Calculated properties

r2SCAN run on Ba₃Er₂O₅Cl₂ [I4/mmm] finished: V/N = 19.9 Å^3/atom
r2SCAN run on Pd₅InSe [P4/mmm] finished: ħω_p = 3.37 eV, √⟨v_F²⟩ = 3.84 ×10⁵ m/s, ρλ = 19.1 ×10⁻¹⁶ Ω m², lowest Drude plasma frequency = 3.26 eV, highest plasma frequency ωp in any direction = 3.58 eV, ρ × λ (best axis) = 18.7 ×10⁻¹⁶ Ω m²
r2SCAN run on Pt₆AgSb [Fm3̄m] finished: lowest zone-centre optic mode frequency (negative when imaginary) = 12.27 cm⁻¹
r²SCAN+U and HSE06 run on FeGa₂(PO₄)₃ [C2] finished: longitudinal piezoelectric e constant maximised over direction = 0.25 C m⁻², maximum longitudinal piezoelectric strain coefficient = 5.7 pC/N, max. shear d coefficient = 10.3 pC/N, absolute hydrostatic piezoelectric constant dh = 0.8 pC/N, largest longitudinal piezoelectric voltage constant = 109 mV m/N, maximum thickness-mode electromechanical coupling coefficient k_t² = 2.1 %
r²SCAN+rVV10 run on Sr2Au2Bi [P4/mbm] finished: distance between nearest gold atoms = 2.77 Å, minimum Sr–Au interatomic distance = 3.13 Å, minimum Au–Bi interatomic distance = 3.33 Å
r2SCAN run on MoPt₂ [I4/mmm] finished: 4d-projected electron count per Mo site in the occupied bands = 5.1, molybdenum 4d band centre (filled states only, Fermi level at zero) = -3.23 eV, 5d-projected electron count per Pt site in the occupied bands = 8.9, platinum 5d band centre (filled states only, Fermi level at zero) = -4.02 eV
r2SCAN run on LuCuO₂ [R3̄m], at 600 K finished: phonon frequency below which 50% of the heat is carried for a grain size of 100 nm = 62 cm⁻¹, phonon frequency below which 90% of the heat is carried for a grain size of 100 nm = 169 cm⁻¹
r2SCAN run on Ta5Ni6Sn6 [Cm] finished: ρ = 10.50 g/cc, E_compound − E_competing phases = 11 meV atom⁻¹, cohesive energy of the solid = 5.36 eV atom⁻¹, DOS at EF = 0.29 per eV per atom